First-principles data

Compound  Space group  Functional  Result
cubic LiI  Fm-3m  HSE06  volume of the unit cell 216.3 Å³; number of atoms in the cell 8
orthorhombic GdCr2Cu4Ge6  Cmm2  PBE+U  volume of the unit cell 395.2 Å³; number of formula units Z 2
rhombohedral LaCsSe2  R-3m  SCAN+rVV10  volume of the unit cell (hexagonal axes) 430.2 Å³; number of formula units Z 3
orthorhombic Ce3PuO8  Cmmm  r2SCAN  volume of the unit cell 319.9 Å³; number of atoms in the cell 24